Computed values

Crystal & Space group & Case & Functional & Result \\
\hline
Pt6RhSn & P4/mmm & - & r²SCAN & states at the Fermi level 0.97 per eV per atom \\
MgNa2Sn & P6_3/mmc & - & r²SCAN & bulk over shear modulus 1.23; longitudinal sound speed 4.36 km/s; transverse sound speed 2.72 km/s; mean sound speed 3.00 km/s; Debye temperature 296 K; minimum lattice thermal conductivity 0.60 W/(m K) \\
AlNa3O12S3 & R-3 & - & r²SCAN & field gradient Vzz (Na) 0.79 ×10²¹ V/m²; field gradient's asymmetry (Na) 0.27; quadrupole coupling size (Na) 1.99 MHz; highest NQR line (Na) 1.01 MHz; field gradient Vzz (S) 3.16 ×10²¹ V/m²; field gradient's asymmetry (S) 0.98 \\
Ba8Ga2In & Imm2 & - & r²SCAN & electrons per atom (filled shells, Ba 5p) 6.0; band centre from the Fermi level (filled shells, Ba 5p) -14.39 eV; electrons per atom (filled shells, In 5s) 1.6; band centre from the Fermi level (filled shells, In 5s) -4.85 eV; electrons per atom (filled shells, In 5p) 3.7; band centre from the Fermi level (filled shells, In 5p) -0.78 eV \\
GaO7SbY2 & Imma & - & r²SCAN & mean on site force constant (Y) 206 N/m; mean on site force constant (Ga) 245 N/m; mean on site force constant (Sb) 632 N/m; mean on site force constant (O) 219 N/m \\
BeCd3Te4 & I-42m & hole transport & HSE06+SOC & highest power factor over relaxation time (300 K) 5.9 ×10¹⁰ W/(m K² s); highest power factor over relaxation time (600 K) 17 ×10¹⁰ W/(m K² s); highest power factor over relaxation time (900 K) 30 ×10¹⁰ W/(m K² s) \\
3R-Se2W & - & Re replacing W, Δμ at the growth limit of lowest defect ΔHf & r2SCAN+rVV10 with HSE06 band edges & formation energy with Fermi level in mid gap 0.74 eV \\
BH4Na & P4_2/nmc & hole transport & HSE06+SOC & Seebeck coefficient at 300 K (doping 1e+18 per cm³) 665 μV/K; Seebeck coefficient at 300 K (doping 1e+19 per cm³) 467 μV/K; Seebeck coefficient at 300 K (doping 1e+20 per cm³) 274 μV/K; Seebeck coefficient at 300 K (doping 1e+21 per cm³) 117 μV/K \\
MgRuO4 & P21/c & at 300 K & r²SCAN & lattice thermal conductivity (a) 6.7 W/(m K); lattice thermal conductivity (b) 9.2 W/(m K); lattice thermal conductivity (c) 12 W/(m K) \\
BMgSi & R3m & - & r²SCAN & states at the Fermi level per eV per atom of its element (Si 3p) 0.18; states at the Fermi level per eV per atom of its element (B 2p) 0.18 \\
CuHfS4Sc & Imma & - & r²SCAN & cohesive energy with spin-orbit coupling 5.32 eV/atom \\
C14 Ni3SiTi2 & - & - & r²SCAN & states at the Fermi level per eV per atom of its element (Ti 3d) 1.36; states at the Fermi level per eV per atom of its element (Ni 3d) 0.57; states at the Fermi level per eV per atom of its element (Si 3p) 0.24 \\
YZr2 & Cmcm & - & r²SCAN & width of hyperbolic range 0.00 eV; mean interband ε2 from 800 to 2500 nm 39 \\
CeTe2 & Immm & - & r2SCAN+rVV10 & sizes of spin moments (with spin-orbit coupling, Ce) 0.76 μB \\
LaPd5P2 & Immm & - & r²SCAN & mean Bader basin volume (La) 20.8 Å³; mean Bader basin volume (Pd) 17.0 Å³; mean Bader basin volume (P) 14.7 Å³ \\
monoclinic AlNbO4 & - & Al diffusion via vacancies, ion charge: 3, path: the easiest & r2SCAN on a learned potential's paths & migration barrier 1.88 eV \\